First-principles data

crystal, symmetry, theory, result
orthorhombic dinickel silicide, -, r²SCAN0, volume of the unit cell 125.3 Å³; number of formula units Z 4
calcium metasilicate-walstromite, -, r2SCAN, volume of the unit cell 375.9 Å³; number of atoms in the cell 30
FeZnAsCl, Cm, PBE+D3(BJ), volume of the unit cell 177.8 Å³; number of formula units Z 2; volume per atom 22.22 Å³
BaGa2O4, P63, r2SCAN, volume of the unit cell 879.2 Å³; number of formula units Z 8
Mg2SiS4, P-3m1, PBEsol, volume of the unit cell (14 atoms) 275.3 Å³
CoNiHf3Si4, Cm, r2SCAN, volume of the unit cell (18 atoms) 267.7 Å³
CdMgSe2, Pmc21, LDA, volume of the unit cell 208.9 Å³; number of atoms in the cell 8
Ra2YbAg5S6, C2/m, r2SCAN, volume of the unit cell (Z = 2) 668.1 Å³
MgCdAl4O8, F-43m, SevenNet-l3i5 (machine-learned potential), volume of the unit cell 580.0 Å³; number of formula units Z 4; volume per atom 10.36 Å³
alpha-tin, -, r2SCAN, volume of the unit cell (8 atoms) 283.0 Å³
Cr8Al, I4/mmm, r2SCAN, volume of the unit cell 207.6 Å³; number of atoms in the cell 18; volume per atom 11.53 Å³
In2TeSe, P-3m1, MACE-MPA-0+D3(BJ) (machine-learned potential), volume of the unit cell 261.4 Å³; number of formula units Z 2; volume per atom 32.68 Å³